{"compound": "Mg5Rh4Ga2", "space_group": "P-1", "method": "r2SCAN meta-GGA", "stiffness matrix element C24 [GPa]": 4.4, "stiffness matrix element C25 [GPa]": -0.4, "stiffness matrix element C26 [GPa]": -14.3, "stiffness matrix element C34 [GPa]": -6.0, "stiffness matrix element C35 [GPa]": -1.0, "stiffness matrix element C36 [GPa]": 15.4}
{"compound": "silver tetrafluoroborate (AgBF4)", "space_group": "Cmcm", "method": "r2SCAN + SOC", "spin splitting of the valence band [meV]": 0.00, "valence-band spin-splitting strength αv [eV Å]": 0.00, "energy separation of the spin-split conduction bands [meV]": 0.00, "k-linear conduction-band spin-splitting coefficient [eV Å]": 0.00}
{"compound": "Mn3Ge", "space_group": "Pm-3m", "method": "DFT (PBEsol)", "calculated energy gap [eV]": 0.0, "observed": "Mn3Ge (phase not stated): band gap = 0 eV (a metal, no gap)"}
{"compound": "Fe2Si", "space_group": "P4/mmm", "method": "r2SCAN meta-GGA", "absorption cross section per particle volume (C_abs/V) for a small sphere immersed in water, 400 to 700 nm [μm²/μm³]": 12, "absorption cross section per particle volume (C_abs/V) for a small sphere immersed in water, 700 to 1350 nm [μm²/μm³]": 4.6}
{"compound": "ScCuSnS3", "space_group": "Cmc21", "method": "r2SCAN+rVV10", "harmonic mean of the directional hole effective masses [m₀]": 0.928}
{"compound": "C10H6N2S3", "space_group": "P21", "method": "r2SCAN+rVV10", "average QTAIM atomic volume of C [Å³]": 10.2, "average QTAIM atomic volume of H [Å³]": 5.9, "average QTAIM atomic volume of N [Å³]": 14.0, "average QTAIM atomic volume of S [Å³]": 26.1}
{"compound": "Y6C2PS3", "space_group": "C2/m", "method": "r2SCAN meta-GGA", "resistivity × MFP, worst axis [×10⁻¹⁶ Ω m²]": 38.2}
{"compound": "InB3O6", "space_group": "C2", "method": "r2SCAN meta-GGA", "stiffness matrix element C11 [GPa]": 124, "stiffness matrix element C12 [GPa]": 100, "stiffness matrix element C13 [GPa]": 85.3, "stiffness matrix element C22 [GPa]": 99.3, "stiffness matrix element C23 [GPa]": 73.5, "stiffness matrix element C33 [GPa]": 245}
{"compound": "TbPaGe2O8", "space_group": "I-4m2", "method": "r2SCAN meta-GGA", "main component Vzz of the EFG tensor at Pa [×10²¹ V/m²]": -3.14, "ηQ(Pa)": 0.00}
{"compound": "Cs2MgPbTe4", "space_group": "I-42m", "method": "HSE06 hybrid DFT", "lowest zone-centre optic mode frequency (negative when imaginary) [cm^-1]": 38.49}
{"compound": "Ba2Zr2S5", "space_group": "P4/mmm", "method": "SevenNet-0 (machine-learned potential)", "K0 [GPa]": 58}
{"compound": "NiRhF6", "space_group": "R-3", "method": "GW (G₀W₀@r2SCAN)", "VBM splitting between the two spin channels [eV]": 0.45, "separation of the spin-resolved conduction band edges Ec↑ and Ec↓ [eV]": 2.38, "quasiparticle renormalization factor Z at the VBM": 0.57, "Z factor at the conduction band edge": 0.62}
{"compound": "C28H24N6", "space_group": "P-1", "method": "HSE06 hybrid DFT", "calculated energy gap [eV]": 3.9}
{"compound": "RbK2NpO5", "space_group": "Immm", "method": "r2SCAN shifted to the HSE06 gap", "lowest photon energy with direct absorption coefficient α_dir ≥ 1 μm⁻¹ [eV]": 4.19, "calculated energy difference ΔE (absorption onset minus band gap) [eV]": 1.04, "lowest photon energy with direct absorption coefficient α_dir ≥ 10 μm⁻¹ [eV]": 4.23, "direct contribution to the absorption coefficient at 589 nm [per μm]": 0.00, "maximum theoretical PV efficiency for a 0.5-micrometer-thick absorber (direct absorption only) [%]": 0.4}
{"compound": "Ba2SrBiO6", "space_group": "P21/c", "method": "r2SCAN meta-GGA", "K/G": 2.51, "compressional wave velocity [km s⁻¹]": 4.66, "shear wave velocity [km s⁻¹]": 2.38, "average sound speed v_avg [km s⁻¹]": 2.66, "Debye temperature (ΘD) [K]": 306, "minimum phonon thermal conductivity [W/m-K]": 0.78}
{"compound": "TlEu(SO4)2", "space_group": "P2/c", "method": "r2SCAN meta-GGA", "magnetic moment [μB/atom]": 0.5}